r²SCAN+rVV10 gives cubic AlPdCoTi [F-43m] a total spin moment of 0.00 μB per formula unit.
AM05 gives orthorhombic Pt3Ni3Cr2 [Fmmm] (remark: another spin order may be lower) a total spin moment of 4.49 μB per formula unit.